Calculated properties

1. monoclinic MoAl₃ (C2/m), (001)-oriented surface, outermost layer Al, subsurface Al and Mo: r2SCAN meta-GGA surface energy σ 2.15 J/m²